DFT (r2SCAN) run on Mo₂PH in No. 194 finished: unit cell volume = 91.84 Å³, number of atoms in the cell = 8
DFT-PBE run on Cd₆PAs₃ in No. 166 finished: unit cell volume (hexagonal axes) = 789.3 Å³, number of formula units Z = 3
r²SCAN+rVV10 run on Rb₂VSe₃ in No. 63 finished: unit cell volume = 736.8 Å³, number of formula units Z = 4
PBE+U run on AgNiCrO4 in P21/m finished: unit cell volume = 168.6 Å³, number of atoms in the cell = 14
r²SCAN+D3(BJ) run on H₂SeO₄ in No. 19 finished: unit cell volume = 303.1 Å³, number of atoms in the cell = 28
DFT (LDA) run on MgIrLi₂ in No. 69 finished: unit cell volume (16 atoms) = 220.2 Å³
hybrid DFT (HSE06) run on Ba3Gd2W2O12 in Pn-3m finished: unit cell volume (38 atoms) = 590.9 Å³
PET-OMAD-S (machine-learned potential) run on dicalcium plumbide in No. 225 finished: unit cell volume (12 atoms) = 426.5 Å³
r²SCAN+rVV10 run on 1T-hafnium disulphide in No. 164 finished: unit cell volume (3 atoms) = 66.76 Å³
DFT-PBEsol run on CuNb3O8 in P-1 finished: unit cell volume = 327.8 Å³, number of formula units Z = 2
PET-MAD-S 1.6 (machine-learned potential) run on rubidium fluoride in No. 225 finished: unit cell volume (Z = 4) = 177.8 Å³
r²SCAN+U run on MgNiCo₃O₈ in No. 160 finished: unit cell volume (hexagonal axes) = 385.7 Å³, number of formula units Z = 3
rev-vdW-DF2 run on NbWSe₂Te₂ in No. 156 finished: unit cell volume (12 atoms) = 284.5 Å³, volume per atom = 23.71 Å³
r²SCAN+D4 run on zinc tin antimonide in No. 122 finished: unit cell volume (16 atoms) = 498.6 Å³, volume per atom = 31.16 Å³
hybrid DFT (HSE06) run on Sr₆SbP₅ in No. 157 finished: unit cell volume (12 atoms) = 359.4 Å³
DFT (r2SCAN) run on BaPdAgGa in No. 160 finished: unit cell volume (hexagonal axes, Z = 3) = 301.1 Å³, volume per atom = 25.09 Å³
DFT (LDA) run on Mg₂Cd₂ZnTe₅ in No. 119 finished: unit cell volume = 630.6 Å³, number of formula units Z = 2
r²SCAN+U run on Pr2Co2O7 in Fd-3m finished: unit cell volume (Z = 8) = 1056 Å³, volume per atom = 12.00 Å³
DFT-PBE run on PrOBr in P4/nmm finished: unit cell volume (Z = 2) = 148.4 Å³
DFT (r2SCAN) run on SrCaAl₄Po₈ in No. 89 finished: unit cell volume = 497.7 Å³, number of formula units Z = 1
DFT-PBEsol run on AlGa₄P₄Sb in No. 160 finished: unit cell volume (hexagonal axes) = 651.9 Å³, number of atoms in the cell = 30
DFT (r2SCAN) run on BaSr₃B₈S₁₆ in No. 16 finished: unit cell volume = 562.8 Å³, number of formula units Z = 1
r²SCAN+rVV10 run on Te₃Se in No. 12 finished: unit cell volume = 236.6 Å³, number of atoms in the cell = 8
PBE+U run on Eu₂Mn₉Ru₅ in No. 121 finished: unit cell volume = 516.8 Å³, number of formula units Z = 2